Q: What does r2SCAN+rVV10 with HSE06 band edges give for Al on Zr's site in Cs2Ac2ZrSe6 (C2/m) (in the growth that favours it most)?
A: The energy of formation for net charge +3 with the electron chemical potential at the VBM is 0.62 eV, the energy of formation for net charge +2 with the electron chemical potential at the VBM is 0.90 eV, the energy of formation for net charge +1 with the electron chemical potential at the VBM is 1.39 eV, the energy of formation for net charge 0 with the electron chemical potential at the VBM is 1.96 eV and the energy of formation for net charge -1 with the electron chemical potential at the VBM is 3.07 eV.

Q: What does r2SCAN+rVV10 with HSE06 band edges give for H at an interstitial site in arsenic triselenide (As2Se3) (P-1, #2) (in the growth regime where the defect forms most readily)?
A: The energy of formation for net charge +1 with the electron chemical potential at the VBM is 0.72 eV, the energy of formation for net charge 0 with the electron chemical potential at the VBM is 1.86 eV and the energy of formation for net charge -1 with the electron chemical potential at the VBM is 2.62 eV.

Q: What does r2SCAN with HSE06 band edges give for a S vacancy in Al2Ag2Se3S (C2, #5) (in the growth regime where the defect forms most readily)?
A: The energy of formation for net charge +2 with the electron chemical potential at the VBM is 0.43 eV, the energy of formation for net charge 0 with the electron chemical potential at the VBM is 1.90 eV, the energy of formation for net charge -1 with the electron chemical potential at the VBM is 4.13 eV and the energy of formation for net charge -2 with the electron chemical potential at the VBM is 7.35 eV.

Task: estimate the r2SCAN with HSE06 band edges result for a Fe dopant on a Zn site in PtZnLa2O6 (P21/c, #14) (in the growth regime where the defect forms most readily) (remark: further charges may be stable).
Answer: energy of formation for net charge 0 with the electron chemical potential at the VBM 0.98 eV, energy of formation for net charge -1 with the electron chemical potential at the VBM 3.86 eV and energy of formation for net charge -2 with the electron chemical potential at the VBM 6.73 eV

Q: What does r2SCAN+rVV10 with HSE06 band edges give for Si on Ga's site in AgGa2AsSe2 (I-4m2) (in the growth that favours it most)?
A: The energy of formation for net charge +1 with the electron chemical potential at the VBM is 0.07 eV, the energy of formation for net charge 0 with the electron chemical potential at the VBM is 0.97 eV and the energy of formation for net charge -1 with the electron chemical potential at the VBM is 2.67 eV.

Q: What does r2SCAN+rVV10 with HSE06 band edges give for F on Te's site in W3Te2Se4 (P-6m2) (in the growth that favours it most)?
A: The energy of formation for net charge +1 with the electron chemical potential at the VBM is 0.63 eV, the energy of formation for net charge 0 with the electron chemical potential at the VBM is 1.67 eV and the energy of formation for net charge -1 with the electron chemical potential at the VBM is 3.04 eV.

Task: estimate the r2SCAN+rVV10 with HSE06 band edges result for a N dopant on an O site in C15H10CdO6 (P2/c, #13) (4g site at fractional coordinates 0.07, 0.16, 0.97, in equilibrium with the competing phases the host would decompose into).
Answer: energy of formation for net charge +1 with the electron chemical potential at the VBM 3.18 eV, energy of formation for net charge 0 with the electron chemical potential at the VBM 2.63 eV and energy of formation for net charge -1 with the electron chemical potential at the VBM 4.37 eV

Task: estimate the r2SCAN with HSE06 band edges result for an In-on-Ga antisite in GaInCu2O4 (P-3m1, #164) (in the growth regime where the defect forms most readily) (remark: Its formation energy is below zero at every Fermi level, so either the crystal takes up this defect in bulk, or a competing phase that would limit it isn't listed).
Answer: energy of formation for net charge 0 with the electron chemical potential at the VBM -0.30 eV